Calculated properties

Na4IrO4 [I4/m] (at 10 GPa) was studied in WC, where its computed energy band gap equals 0.00 eV.
Within HSE06, SrIn2O4 [No. 227] is found to have a computed energy band gap of 3.33 eV. Measurements on SrIn2O4 (tunnel structure, Pnma) find a band gap of 3.6 eV.
Within r²SCAN+D3(BJ), rock-salt NaBr [Fm-3m] (-1% uniaxial strain along [001]) is found to have an E_strained − E_unstrained of 0.460 meV/atom and an axial stress under uniaxial loading (tensile positive) of -0.552 GPa.
Within r²SCAN+rVV10, Tl2Cu2TiTe4 [No. 21] is found to have a crystal density of 7.18 g cm⁻³, a formation energy ΔEcp relative to the most competing phases of -11 meV/atom and an E_coh of 3.55 eV per atom.
Within r2SCAN, NaBi3O4I2 [Amm2] is found to have a Fröhlich electron–LO-phonon coupling constant α for the conduction band of 2.33, a large-polaron binding energy Ep (electrons) of 76.0 meV, an average energy of the polar LO modes of 32 meV and an electronic dielectric constant used for the polaron calculation of 5.78.
Within PBEsol, NbMo [No. 129] (SL with (m, n) = (4, 4)) is found to have a resistivity ρ at 300 K of 7.3 uOhm cm.
Within r2SCAN, LiCu2VO4 [No. 121] is found to have a crystal density of 4.66 g cm⁻³, a formation energy ΔEcp relative to the most competing phases of 27 meV/atom and an E_coh of 4.93 eV per atom.
TiP [No. 194] was studied in r2SCAN, where its crystal density equals 4.13 g cm⁻³, its formation energy ΔEcp relative to the most competing phases equals 47 meV/atom, its E_coh equals 5.30 eV per atom and its DOS at EF equals 0.74 per eV per atom. Measurements on TiP (hexagonal, P63/mmc) find a density of 4.08 g/cm³ (298 K).
Within r2SCAN, Sm2MnFeO6 [No. 14] is found to have a transport spin polarization for the optimal current direction of 0.0 %, a largest altermagnetic band splitting of 0.00 eV, a mean altermagnetic band splitting of 0.000 eV and an energy of the lowest non-altermagnetic order relative to the lowest altermagnetic order of 0.0 meV per magnetic atom.
Within r2SCAN, cinnabar HgTe [P3121] is found to have a heat of formation of -0.17 eV per atom. Experiment gives HgTe (F-43m) a formation enthalpy of -7.6 kcal/mol, or -0.165 eV/atom (298 K).
La3Th2 [No. 166] was studied in PBEsol with the coupling to phonons, where its γ equals 46.48 mJ/(mol K²).
Within r2SCAN, Cs2KBi [No. 194] is found to have a magnetic moment of 0.00 μB/atom.